Computed values

| Formula | Symmetry | Functional | Result |
|---|---|---|---|
| CsNaCaI3Br | Pmc21 | DFT (r2SCAN) | E_form -1.83 eV atom⁻¹ |
| cubic VN (100) grown on SiC (100) (F-43m) | - | r2SCAN+rVV10 | minimum atom–atom distance between film and substrate 1.43 Å |